| Compound | Space group | Theory | Result |
|---|---|---|---|
| rhombohedral HfNb₃Co₈ | No. 160 | r²SCAN | unit cell volume (hexagonal axes) 473.4 Å³; number of formula units Z 3; volume per atom 13.15 Å³ |
| monoclinic RbAgS₃ | No. 15 | r²SCAN+rVV10 | unit cell volume (20 atoms) 518.0 Å³; volume per atom 25.90 Å³ |
| triclinic ZnSbO₃F | No. 2 | r²SCAN+rVV10 | unit cell volume (Z = 6) 400.0 Å³ |
| orthorhombic ZrGe | No. 62 | DFT-LDA | unit cell volume (8 atoms) 143.0 Å³ |
| NpNi2 | Fd-3m | r²SCAN | unit cell volume 357.4 Å³; number of formula units Z 8; volume per atom 14.89 Å³ |
| rhombohedral YScSe₂ | No. 160 | optB86b-vdW | unit cell volume (hexagonal axes, Z = 3) 263.8 Å³; volume per atom 21.98 Å³ |
| Zr12In3Sb | Pmmm | r²SCAN | unit cell volume 358.7 Å³; number of atoms in the cell 16 |
| Sr47Mg23Al2P48 | Pm | LAK | unit cell volume (Z = 1) 3259 Å³; volume per atom 27.16 Å³ |